{"formula": "zinc-blende silicon carbide", "case": "+2% uniaxial strain along [110]", "xc": "Vashishta (force field)", "strain energy [meV/atom]": 4.153, "σ_uniaxial (tensile > 0) [GPa]": 6.359}
{"formula": "ordered Cd0.75Hg0.25S0.5Se0.5", "sg": "Pmm2", "case": "-1.5% biaxial strain in the (100) plane", "xc": "DFT-PBEsol", "strain energy [meV/atom]": 3.257, "half-trace of the in-plane stress tensor (compression negative) [GPa]": -1.224}